First-principles data

| Compound | Symmetry | Method | Computed onset above band gap [eV] | Onset of direct absorption at 10 per μm [eV] | Direct absorption at 589 nm [per μm] | Efficiency of an ideal solar cell 0.5 μm thick by direct absorption [%] |
|---|---|---|---|---|---|---|
| PbSn3S4 | Pm | r2SCAN+rVV10 shifted to the HSE06 gap | 0.69 | 1.96 | 11 | 13.9 |